HfN (100) on a TiTc (110) substrate, lattice match 2 / r2SCAN+rVV10 / W_sep 3.42 J/m² / minimum interfacial distance 2.32 Å / work function of the film minus that of the substrate -2.42 eV
LuVO4 (100) on a hexagonal MoTe2 (0001) substrate / r2SCAN+rVV10 / W_sep 0.38 J/m² / minimum interfacial distance 3.13 Å / dipole potential step across the interface 0.22 eV
Pb (111) coating on ruthenium diboride-type OsB2 (110) / r2SCAN+rVV10 / W_sep 1.48 J/m² / work of adhesion (limited to the metal's work of cohesion) 0.93 J/m² / contact angle 0 deg / equilibrium interface separation d_eq 2.42 Å
NdS2 (100) on a MoSe2 (0001) substrate / r2SCAN+rVV10 / W_sep 0.317 J/m² / minimum interfacial distance 3.56 Å / dipole potential step across the interface 0.00571 eV